Computed values

When BaCrMoTe4 (barium chromium molybdenum telluride) (space group P-1) is calculated with r2SCAN meta-GGA (remark: the magnetic order is undecided), the net magnetic moment is 2.96 μB/formula unit.
When double perovskite OsCuBa2O6 is calculated with HSE06 hybrid DFT (remark: doubtful: the run may have ended in a false, metastable or unconverged electronic or spin state), the net magnetic moment is 3.0 μB/formula unit.
When Lu2Mn3NiSi4 (space group C222) is calculated with HSE06 hybrid DFT (remark: another spin order may be lower), the net magnetic moment is 12.28 μB/formula unit.
When intermetallic Zr3CoGa3 (space group C2/m) is calculated with r2SCAN meta-GGA, the net magnetic moment is 0.00 μB/formula unit.
We ran r²SCAN+U on CrTiV2O6 (chromium titanium vanadium oxide) (space group R3) and found that its net magnetic moment is 0.00 μB/formula unit.
When Sc2ZrFe3Ge3 (scandium zirconium iron germanide) (space group Pnma) is calculated with r2SCAN meta-GGA (remark: the magnetic order is undecided), the net magnetic moment is 7.19 μB/formula unit.
We ran PBE+U on RbScCoF6 (rubidium scandium cobalt fluoride) (space group Imma) and found that its net magnetic moment is 0.00 μB/formula unit.
We ran r²SCAN+U+rVV10 on LiMn2I6 (lithium manganese iodide) (space group P-31m) and found that its net magnetic moment is 9.0 μB/formula unit.